Computed values

NiBiSe [Pmn2$_1$]
functional: r2SCAN meta-GGA
DOS(E$_F$) (with SOC): 0.54 per eV per atom

Sc$_2$TeSe$_2$ [Immm], $\mathrm{V_{Te}}$ center, under the most favorable growth conditions for the defect
functional: r2SCAN+rVV10 with HSE06 band edges
remark: further charges may be stable
energy of formation for net charge +2 with the electron chemical potential at the VBM: 0.26 eV
energy of formation for net charge +1 with the electron chemical potential at the VBM: 1.52 eV
energy of formation for net charge 0 with the electron chemical potential at the VBM: 2.85 eV

Ba3Al5 [P63/mmc], neutral Ba vacancy (14-fold site), 32-atom cell, Al-rich
functional: r2SCAN meta-GGA
formation energy: 1.44 eV

(001)-oriented Mn$_4$CoN$_5$ surface [I4/m]
functional: r2SCAN meta-GGA
electron work function: 3.96 eV